First-principles data

| formula | symmetry | case | theory | calculated band gap [eV] | lab value |
|---|---|---|---|---|---|
| MoInOCl4 | C2 | - | PBEsol+DMFT | 0.00 | - |
| NaMgZn2F8 | C2/m | - | HSE06 hybrid DFT | 0.00 | - |
| Rb3CaNp2O9 | P-3m1 | - | r2SCAN meta-GGA | 0.00 | - |
| Cu2CdSiO2Te2 | C2 | - | r2SCAN meta-GGA | 0.69 | - |
| ordered Ga0.5Al0.5As | P3m1 | biaxially strained by +1.5% in the (0001) plane, cell otherwise fixed | TASK | 1.54 | - |
| ZnTeI | C2/m | - | HSE06 hybrid DFT | 1.90 | - |
| P4ON6 | Pnnm | - | GW (G0W0@r²SCAN) | 7.11 | - |
| Hf2Au8Zn | Immm | (001) face, film 6.3 angstroms in thickness | HSE06 hybrid DFT | 0.00 | - |
| weberite Na2MgScF7 | - | - | r2SCAN meta-GGA | 7.09 | - |
| CsCoMn2O6 | P-31m | - | r²SCAN+U | 2.52 | - |
| TiSi | Pm-3m | - | MS2 | 0.00 | TiSi (Pnma): band gap = 0 eV (metallic, no gap) |
| Mg4Pt2GaSn | P-6m2 | +1% uniaxial strain along [1-100] | HSE06 hybrid DFT | 0.00 | - |